Computed values

- Ag4 O5 Te1 [P-1, No. 2]: SevenNet-0 (machine-learned potential) unit cell volume (20 atoms) 297.9 Å³
- Al1 Li1 Pd1 Zr1 [F-43m, No. 216]: r2SCAN+rVV10 cell volume (Z = 4) 252.8 Å³
- Ni1 Pt1 V10 [P-1, No. 2]: DFT-PBEsol volume of the unit cell 154.2 Å³, number of formula units Z 1, volume per atom 12.85 Å³
- In1 K1 Te2 [R3m, No. 160]: r2SCAN+rVV10 unit cell volume (hexagonal axes) 465.1 Å³, number of formula units Z 3
- brookite TiO2 [Pbca]: DFT-r2SCAN unit cell volume 257.3 Å³, number of formula units Z 8, volume per atom 10.72 Å³
- C1 Si1 Ta4 [P2/m, No. 10]: DFT (LDA) volume of the unit cell 92.69 Å³, number of atoms in the cell 6
- Sn1 Ta1 Ti2 [P4/mmm, No. 123]: DFT-r2SCAN unit-cell volume 72.36 Å³, number of formula units Z 1
- Al1 Ba2 [I4/mmm, No. 139]: DFT-HSE06 unit cell volume 274.1 Å³, number of atoms in the cell 6
- TiNbCN [P-3m1]: optB88-vdW volume of the unit cell 86.60 Å³, number of atoms in the cell 8, volume per atom 10.83 Å³
- Cu2AlBSe4 [I-4]: mBEEF volume of the unit cell 307.1 Å³, number of atoms in the cell 16
- Nb1 V1 W2 [C2/m, No. 12]: DFT-PBE cell volume V 508.7 Å³, number of atoms in the cell 32
- Ag1 Ge1 In1 S4 [I-4, No. 82]: r2SCANh conventional cell volume 328.4 Å³, number of atoms in the cell 14
- Ag1 Ba2 Ga1 Se5 [Cmc21, No. 36]: r2SCAN+rVV10 cell volume V (36 atoms) 999.4 Å³, volume per atom 27.76 Å³
- α-Sn: DFT-PBE cell volume V (8 atoms) 294.7 Å³
- Mo2 S2 Se1 Te1 [Imm2, No. 44]: DFT-PBEsol cell volume V (24 atoms) 488.3 Å³
- Al4 Cu2 Rh1 [Cmmm, No. 65]: DFT-PBEsol unit cell volume (Z = 2) 198.7 Å³
- Au2 Ni3 Ti1 [Cmmm, No. 65]: DFT-PBEsol cell volume V 158.8 Å³, number of formula units Z 2, volume per atom 13.24 Å³
- Ga5 In1 S3 Se2 Te1 [Cm, No. 8]: r2SCAN+D3(BJ) volume of the unit cell 599.1 Å³, number of atoms in the cell 24
- Nb1 Ni1 Ru1 [Amm2, No. 38]: DFT-r2SCAN volume of the unit cell 166.3 Å³, number of formula units Z 4
- Ce1 La2 O6 Rb2 [C2/m, No. 12]: DFT-r2SCAN cell volume V 462.2 Å³, number of atoms in the cell 22
- GeWO5 [Pmma]: CHGNet 0.3.0 (machine-learned potential) unit cell volume 159.4 Å³, number of formula units Z 2, volume per atom 11.39 Å³
- Ga2 Sc1 Y2 [P4/mbm, No. 127]: DFT-r2SCAN unit cell volume 238.3 Å³, number of atoms in the cell 10, volume per atom 23.83 Å³
- Ge1 O6 Sr2 Tc1 [P2/c, No. 13]: DFT-r2SCAN unit cell volume (40 atoms) 468.4 Å³, volume per atom 11.71 Å³
- Ir1 Ru5 [Cmmm, No. 65]: MACE-MPA-0 (machine-learned potential) unit cell volume 169.4 Å³, number of formula units Z 2
- MgMnRh2 [Fm-3m]: DFT-r2SCAN volume of the unit cell (Z = 4) 227.4 Å³
- K2PdBr6 [Fm-3m]: r2SCAN+rVV10 unit cell volume (Z = 4) 1056 Å³, volume per atom 29.33 Å³
- Mo1 S6 V2 [P42/mnm, No. 136]: DFT-PBEsol cell volume V 308.8 Å³, number of formula units Z 2, volume per atom 17.16 Å³
- In2 O5 Sn1 [P63/mmc, No. 194]: r2SCAN+rVV10 cell volume 204.8 Å³, number of formula units Z 2
- SrAl2PtPb [I4mm]: DFT-r2SCAN unit cell volume 229.5 Å³, number of formula units Z 2
- tsumoite (BiTe): r2SCAN+rVV10 volume of the conventional unit cell (Z = 6) 421.1 Å³
- C1 N4 Si2 [P21/m, No. 11]: SevenNet-0+D3(BJ) (machine-learned potential) cell volume (14 atoms) 127.6 Å³
- Ga3 P1 Se3 [Pmn21, No. 31]: DFT-r2SCAN unit-cell volume 332.2 Å³, number of formula units Z 2